First-principles data

Ta3CSe3 (R-3), sheet, 1 layer by vdW-DF3-opt2 => work function Φ 4.97 eV
C26H39Cl2N2O4Sc (No. 5) by r2SCAN+rVV10 => first-neighbor distance r(H–C) 1.08 Å, first-neighbor distance r(N–C) 1.29 Å, first-neighbor distance r(C–O) 1.34 Å, NN C–C separation 1.39 Å, first-neighbor distance r(Sc–C) 2.27 Å, first-neighbor distance r(Sc–Cl) 2.45 Å